Simulation summary

CoIr7 (Fm-3m)
functional: r²SCAN
total magnetic moment: 3.4 μB/formula unit

TlGeBrF2 (P2_1/m)
functional: r²SCAN+rVV10
total spin moment: 0.00 μB per formula unit

MnWB (P4/mbm)
functional: PBEsol+SOC
remark: doubtful; another spin order may be lower
net magnetic moment: 0.89 μB/formula unit

CaCO3 (Cmcm)
functional: r²SCAN
total spin moment: 0.00 μB/formula unit